DFT results

r²SCAN predicts that amorphous Ga77Al23 oxide (remark: a learned potential made the glass) has a static dielectric constant of 10.854.
r²SCAN gives HfO<sub>2</sub>–SiO<sub>2</sub>–MgO glass (60 mol% HfO<sub>2</sub>, 35 mol% SiO<sub>2</sub>, 5 mol% MgO) (remark: a learned potential made the glass) a static dielectric constant of 12.062.
r²SCAN predicts that HfO<sub>2</sub>-TiO<sub>2</sub> glass (molar ratio 57:43) (remark: a learned potential made the glass) has a static dielectric constant of 24.422.
r²SCAN+rVV10 gives Sb<sub>15</sub>Se<sub>51</sub>S<sub>34</sub> glass (at.%) (remark: a learned potential made the glass) a static dielectric constant of 14.3.